{"compound": "LiYSe2", "space_group": "R-3m, no. 166", "method": "r²SCAN", "shear modulus G [GPa]": 26.8, "Young's modulus of elasticity [GPa]": 66.9, "Poisson's coefficient ν": 0.25, "D_calc [g/cm3]": 4.54, "bulk modulus −V(∂P/∂V) [GPa]": 43.2, "A_U": 0.64}